First-principles data

crystal	space group	method	result
Pt5Cu	Cmmm	r²SCAN	conventional cell volume (12 atoms) 176.5 Å³
Mo3C2	R-3c	LDA	conventional cell volume (hexagonal axes, Z = 6) 341.4 Å³
Be3Mn4Si3O12S	P-43n	LDA	volume of the unit cell (Z = 2) 534.5 Å³
WTaS2Se2	Pm	PBE+D3(BJ)	cell volume 232.0 Å³; number of atoms in the cell 12
Sc8Te3Se	Amm2	PET-OMat-S (machine-learned potential)	cell volume 530.3 Å³; number of formula units Z 2; volume per atom 22.10 Å³
NiSc2SnO6	P-6m2	optB88-vdW	volume of the unit cell 121.8 Å³; number of formula units Z 1; volume per atom 12.18 Å³
KEuSiS4	P2_1	BLYP	volume of the conventional unit cell 401.9 Å³; number of formula units Z 2
La2AlSi2	Cmcm	r²SCAN	unit cell volume 487.8 Å³; number of atoms in the cell 20
cubic CaSiO3 perovskite	Pm-3m	N12	unit cell volume (5 atoms) 44.60 Å³; volume per atom 8.919 Å³
LiMnOF3	P2_1	PBE+U	conventional cell volume 137.4 Å³; number of atoms in the cell 12
TiGe5	P2_1/m	r²SCAN	cell volume V (72 atoms) 1464 Å³
LiNpSb2	P4/nmm	r2SCAN+rVV10	conventional cell volume (8 atoms) 199.6 Å³
AgTe2	C2/c	PET-OMat-S (machine-learned potential)	unit-cell volume 659.0 Å³; number of atoms in the cell 24
Ba2Ni2SnSbGe4	Amm2	GGA-PBEsol	volume of the conventional unit cell 429.2 Å³; number of formula units Z 2
Hf4N3	Fmmm	PET-OMat-S (machine-learned potential)	unit cell volume 371.7 Å³; number of atoms in the cell 28; volume per atom 13.27 Å³
chalcopyrite LiAlTe2	-	r2SCAN+rVV10	volume of the unit cell 474.6 Å³; number of atoms in the cell 16; volume per atom 29.66 Å³